First-principles data

DFT-r2SCAN run on Co6AlGe in P4/mmm finished: resistivity times mean free path along worst axis = 9.92 ×10⁻¹⁶ Ω m², spin polarisation of current = 64 %
DFT-r2SCAN run on Mg5In5Sn2 in C2/m finished: resistivity times mean free path along worst axis = 13.6 ×10⁻¹⁶ Ω m²